{"formula": "As3 Li1 Zn4", "sg": "R-3m, rhombohedral", "xc": "r²SCAN", "formation energy relative to the convex hull [meV atom⁻¹]": 29, "cohesion energy [eV/atom]": 2.35, "ρ_calc [g/cm³]": 5.38}
{"formula": "ilmenite-type zinc metasilicate", "sg": "R-3, rhombohedral", "case": "uniaxial [1-100] strain of -2.25%, laterally clamped", "xc": "rigid-ion Morse (force field)", "lowest optical phonon frequency at Γ (imaginary shown as negative) [cm⁻¹]": 165.2}
{"formula": "F5 La1 Zn1", "sg": "C2/c, monoclinic", "xc": "r²SCAN", "number of 2p electrons per fluorine atom in filled states": 5.6, "centroid of the occupied F 2p PDOS (E_VBM = 0) [eV]": -2.49}
{"formula": "Ga3 Pt1 Si2 Y3", "sg": "P-62m, hexagonal", "xc": "r²SCAN", "lightness (L*)": 77, "CIELAB a*": 3, "color parameter b*": -4, "C* value in CIELAB color space": 5}
{"formula": "Am4Se7S", "sg": "P1", "xc": "r²SCAN", "mean Bader basin volume V_Bader of Am [Å³]": 20.2, "mean Bader basin volume V_Bader of Se [Å³]": 25.7, "mean Bader basin volume V_Bader of S [Å³]": 26.1}
{"formula": "Ga1 Mg1 N1 O1", "sg": "Pca2₁, orthorhombic", "xc": "r²SCAN", "lattice thermal conductivity along the most conductive direction at 300 K (BTE, r2SCAN) [W/mK]": 65.29}
{"formula": "orthorhombic perovskite PrRhO₃", "case": "absolute temperature 300 K", "xc": "r²SCAN", "phonon frequency below which 50% of the heat is carried [cm⁻¹]": 71, "phonon frequency below which 90% of the heat is carried [cm⁻¹]": 202}
{"formula": "YScMg2", "sg": "Fm-3m", "xc": "r²SCAN", "theoretical E_g [eV]": 0.00}
{"formula": "Na2 O6 Te1 Ti1", "sg": "R3, rhombohedral", "xc": "GW (G₀W₀@HSE06)", "theoretical E_g [eV]": 5.57}
{"formula": "Ir4 Y3 Zr1", "sg": "P4/mmm, tetragonal", "xc": "r²SCAN", "nearest-neighbour bond length d(Zr–Ir) [Å]": 2.81, "nearest-neighbour bond length d(Y–Ir) [Å]": 2.93}
{"formula": "Mn8 Si1", "sg": "I4/mmm, tetragonal", "case": "neutral manganese-site vacancy (VMn) (next to 10 Mn and 2 Si), cell size N_atoms = 27", "xc": "r²SCAN", "remark": "doubtful: the cells may be in different spin or electronic states, so their differences needn't come from the stated change", "D(E) averaged from about 0.4 eV below to about 0.4 eV above E_F [states/eV per atom]": 0.805, "net spin magnetic moment per cell [Bohr magnetons]": 16.49, "largest local magnetic moment (spin contribution) [Bohr magnetons]": 2.849}
{"formula": "Pb4 Se1 Sn2 Te5", "sg": "P3m1, trigonal", "xc": "PBEsol", "theoretical E_g [eV]": 0.29}